DFT results

| Formula | Symmetry | Functional | Result |
|---|---|---|---|
| CuO4S | #31 | PBEsol | conventional cell volume (12 atoms) 131.9 Å³ |
| NbNi6W | #25 | r2SCAN | volume of the conventional unit cell (Z = 1) 94.32 Å³ |
| MoN2Ti | #123 | PBEsol | cell volume (4 atoms) 38.37 Å³ |
| sphalerite SeZn | - | LAK | cell volume V (Z = 4) 190.2 Å³ |